Pd3Ag (I4/mmm) by r2SCAN meta-GGA → (ρλ)_max (worst transport axis) 12.7 ×10⁻¹⁶ Ω m², transport spin polarization 16 %